Calculated properties

Y$_{5}$ZnAl$_{4}$ [P4/mmm] was studied in r2SCAN, where its hyperbolic spectral bandwidth Δ(ħω) equals 0.00 eV and its average imaginary part of the interband relative permittivity (800–2500 nm) equals 20. Within r2SCAN, Ti$_{3}$IrCu$_{2}$ [Cmmm] is found to have a (ρλ)_max (worst transport axis) of 48.6 ×10⁻¹⁶ Ω m². Within r²SCAN + SOC, SrCaSn$_{2}$Te$_{4}$ [P2/m] is found to have an undoped Seebeck coefficient along the best-conducting direction at 600 K of -151 μV K⁻¹, an undoped Seebeck coefficient along the best-conducting direction at 900 K of -116 μV K⁻¹, an intrinsic thermopower along the second most conductive direction at 600 K of -140 μV K⁻¹, an intrinsic thermopower along the second most conductive direction at 900 K of -103 μV K⁻¹, an undoped Seebeck coefficient along the third-best conducting direction at 600 K of 666 μV K⁻¹ and an undoped Seebeck coefficient along the third-best conducting direction at 900 K of 339 μV K⁻¹. CrAgP$_{2}$S$_{6}$ (2L) was studied in r²SCAN+rVV10 (remark: this method failed a lab check: work of separation), where its work of separation equals 0.25 J/m2.